{"compound": "WC-type molybdenum mononitride", "space_group": "P-6m2, hexagonal", "method": "PBE+D3(BJ)", "unit cell volume (2 atoms) [Å³]": 19.86, "volume per atom [Å³]": 9.929}
{"compound": "corundum-type indium(III) oxide", "space_group": "R-3c, rhombohedral", "method": "r2SCAN meta-GGA", "unit cell volume (hexagonal axes, Z = 6) [Å³]": 384.8}
{"compound": "silver tetracyanoborate", "space_group": "P-43m, cubic", "method": "DFT (PBEsol)", "unit cell volume (10 atoms) [Å³]": 183.7}
{"compound": "α-titanium", "method": "PET-OMat-S (machine-learned potential)", "unit cell volume (2 atoms) [Å³]": 34.66}
{"compound": "ScZrN2", "space_group": "P4/mmm", "method": "r2SCAN meta-GGA", "unit cell volume [Å³]": 46.76, "number of formula units Z": 1}
{"compound": "As2Cs2CuRh2S2Zn", "space_group": "P-4m2, tetragonal", "method": "r2SCAN meta-GGA", "unit cell volume (Z = 1) [Å³]": 232.9}
{"compound": "Fe4KO7", "space_group": "P312, trigonal", "method": "r²SCAN+U", "unit cell volume [Å³]": 157.3, "number of formula units Z": 1}
{"compound": "InSc2Zr", "space_group": "P4/mmm, tetragonal", "method": "MACE-MPA-0 (machine-learned potential)", "unit cell volume (4 atoms) [Å³]": 92.66, "volume per atom [Å³]": 23.16}
{"compound": "AgBr2K", "space_group": "P-3m1, trigonal", "method": "PET-MAD-S 1.6 (machine-learned potential)", "unit cell volume [Å³]": 117.4, "number of atoms in the cell": 4}
{"compound": "I2Se2Sn3", "space_group": "R-3m, rhombohedral", "method": "optB86b-vdW", "unit cell volume (hexagonal axes) [Å³]": 682.3, "number of formula units Z": 3}
{"compound": "C20H14N2", "space_group": "P21, monoclinic", "method": "r²SCAN+rVV10", "unit cell volume [Å³]": 684.7, "number of formula units Z": 2, "volume per atom [Å³]": 9.510}
{"compound": "Hg4MgSSeTe3", "space_group": "Cm, monoclinic", "method": "r2SCAN meta-GGA", "unit cell volume [Å³]": 628.7, "number of atoms in the cell": 20}